First-principles data

[r2SCAN+rVV10] HF in Cmcm: m_h* along a = 1.1 m_0, effective hole mass parallel to b = 4.3 m_0
[r2SCAN+rVV10] Bi1 In1 Sn2 in I-42d, no. 122: ħω_p (intraband, unscreened) = 1.60 eV, lowest plasmon excitation energy = 12.15 eV, fraction of incident sunlight absorbed by an opaque specimen = 53 %, visible light transmission (VLT) through a 10 nm film = 26 %, width of the photon-energy range with hyperbolic dispersion = 0.00 eV, average interband contribution to Im(ε) in the 800–2500 nm range = 21
[r2SCAN+rVV10] Cu2 Ge1 Hg1 Se2 Te2 in C2, no. 5: EFG V_zz (Cu) = -1.40 ×10²¹ V/m², copper electric field gradient (EFG) asymmetry parameter = 0.37, Cu NQCC (absolute value) = 7.44 MHz, Cu NQR frequency ν_NQR (highest line) = 3.80 MHz, EFG V_zz (Ge) = -1.33 ×10²¹ V/m²
[r2SCAN+U] Cu1 Fe5 O8 in F-43m, no. 216: electron occupation of the 3d subshell per copper atom = 9.6, occupied Cu 3d band centre relative to the VBM = -0.88 eV, electron occupation of the 3d subshell per iron atom = 5.7, occupied Fe 3d band centre relative to the VBM = -7.17 eV, electron occupation of the 2p subshell per oxygen atom = 5.2, occupied O 2p band centre relative to the VBM = -4.82 eV
[evGW0@r2SCAN] fluorine (F) in Cmce, no. 64: calculated energy band gap = 10.8 eV
[r²SCAN] Al1 C2 Ge1 W4 in P-6m2, no. 187: cell volume per atom = 13 Å^3/atom
[Boltzmann equation in r2SCAN] I12 La6 Na1 Os1 in R-3, no. 148 (remark: without scattering by spins): κ_ph anisotropy ratio (max/min, 300 K, r2SCAN-BTE) = 1.02, minimum principal component of κ_ph(300 K) from the BTE at the r²SCAN level = 0.46 W/(m K), average κ_L at 300 K (BTE, r2SCAN) = 0.46 W/(m K)
[PBEsol+SOC] NiCuSb2 in P-3m1: phonon cutoff energy = 31 meV
[r²SCAN] Au1 Tm2 in Pnma, no. 62: optical reflectivity R at 450 nm = 46 %, optical reflectivity R at 550 nm = 52 %, optical reflectivity R at 633 nm = 54 %, optical reflectivity R at 650 nm = 53 %
[r²SCAN] Ba1 Nb1 O6 Sr1 Y1 in P-1, no. 2: electron occupation of the 2p subshell per oxygen atom = 5.1, occupied O 2p band centre relative to the VBM = -1.54 eV
[r²SCAN] Tl2BaO4 in Fd-3m: m*_DOS (electrons) = 0.36 m_0, effective density of states at the conduction band edge at 300 K = 5.5e+18 per cm³, gap to the next-higher conduction band = 2.98 eV, m_h* = 3.4 m_0, hole density-of-states effective mass = 11 m_0, N_V (300 K) = 9.1e+20 per cm³
[r²SCAN] Zn2GaPN4 in I-4 (remark: signs depend on the cell's orientation): electronic contribution to the electro-optic coefficient r41 = -0.74 pm/V, electronic contribution to the electro-optic coefficient r63 = -0.73 pm/V, electronic contribution to the electro-optic coefficient r51 = 0.12 pm/V, electronic contribution to the electro-optic coefficient r13 = 0.12 pm/V
[r2SCAN+SOC] ScSnNbO6 in P42nm, electrons: highest power factor normalised by the relaxation time at 300 K = 5.5 ×10¹⁰ W/(m K² s), highest power factor normalised by the relaxation time at 600 K = 15 ×10¹⁰ W/(m K² s), highest power factor normalised by the relaxation time at 900 K = 23 ×10¹⁰ W/(m K² s)
[r2SCAN+D3(BJ)] Bi2 Ca2 O2 Sr3 in P-4m2, no. 115: calculated minimum direct energy gap = 0.954 eV
[r²SCAN] Ge1 Ir1 V6 in Pm-3, no. 200: density of states at the Fermi level with spin-orbit coupling = 0.98 per eV per atom
[vdW-DF-cx] Fe3 Ni4 V2 in C2/m, no. 12 (remark: doubtful): magnetic moment per atom = 0.6 μB per atom
[r²SCAN] Ac1 Tl3 in Pm-3m, no. 221: electron occupation of the 6p subshell per thallium atom = 1.7, band center ε_6p − E_F of occupied Tl states = -2.33 eV
[r2SCAN+rVV10] In3 Na3 Sn5 (1 1 1) in P-43m, no. 215: surface energy σ = 0.6 J/m2
[GGA-PBEsol] Au1 Ba2 in P-3m1, no. 164, +3% shear deformation between [11-20] and [0001]: lowest ω_opt(Γ) (< 0 if imaginary) = 60.87 cm-1
[r2SCAN with HSE06 band edges] As2 Ca1 Ga2 in P6_3/mmc, no. 194, Se_As defect, at the chemical potential limit most favorable to the defect: defect formation energy of the +1 charge state for E_F at the valence band edge = 1.65 eV
[r2SCAN+rVV10] Co1 Cr1 Rb1 Te3 in P2_1/m, no. 11: magnetization = 0.030 T, spin polarization P at the Fermi energy = 36 %
[r2SCAN+rVV10] Bi1 La6 Se5 in C2/m, no. 12: optical reflectivity R at 450 nm = 24 %, optical reflectivity R at 550 nm = 23 %, optical reflectivity R at 633 nm = 13 %, optical reflectivity R at 650 nm = 13 %
[r²SCAN] zinc nitride (Zn3N2) in R-3c, no. 167 (remark: doubtful): lattice parameter c = 14.06 Å
[r²SCAN] As2 Ni1 Sr1 V1 in I-4m2, no. 119: d_NN(Ni–As) = 2.41 Å, d_NN(V–As) = 2.41 Å, d_NN(Sr–As) = 3.32 Å
[r²SCAN] N2 Si1 Sr1 in Pna2_1, no. 33: E_hull = 68 meV per atom, cohesive energy = 5.33 eV per atom, mass density = 4.40 g/cc
[HSE] TbMoO4F in P21/c, (001) surface, ending in O over F (out of OF), O (out of OF) and Mo, from the bulk band edges (remark: 4f levels left out): E_vac − E_VBM = 9.8 eV
[r²SCAN] Fe5CoGe6 in P2/m: electron occupation of the 3d subshell per iron atom = 6.9, band center ε_3d − E_F of occupied Fe states = -2.92 eV, electron occupation of the 3d subshell per cobalt atom = 8.0, band center ε_3d − E_F of occupied Co states = -2.33 eV, electron occupation of the 4s subshell per germanium atom = 1.5, band center ε_4s − E_F of occupied Ge states = -9.39 eV
[HSE] Ca1 F6 K2 V1 in Fm-3m, no. 225: calculated energy band gap = 3.0 eV
[r²SCAN] La2RuAgC in P4/mmm: formation energy from the elements = -0.3 eV per atom
[r2SCAN+U] B1 Ni1 O3 in R-3c, no. 167: electron occupation of the 3d subshell per nickel atom = 8.1, band center ε_3d − E_F of occupied Ni states = -3.28 eV, electron occupation of the 2p subshell per boron atom = 1.0, band center ε_2p − E_F of occupied B states = -5.14 eV, electron occupation of the 2p subshell per oxygen atom = 4.9, band center ε_2p − E_F of occupied O states = -3.65 eV
[r²SCAN] B4 Ca1 Mn1 in Pbam, no. 55: EFG V_zz (Ca) = -0.78 ×10²¹ V/m², calcium electric field gradient (EFG) asymmetry parameter = 0.99, Ca NQCC (absolute value) = 0.773 MHz, Ca NQR frequency ν_NQR (highest line) = 0.148 MHz, EFG V_zz (Mn) = 3.89 ×10²¹ V/m², manganese electric field gradient (EFG) asymmetry parameter = 0.21
[r2SCAN+U] Nb2 O4 V1 in Pnnm, no. 58: shear elastic modulus = 121 GPa, modulus of elasticity = 296 GPa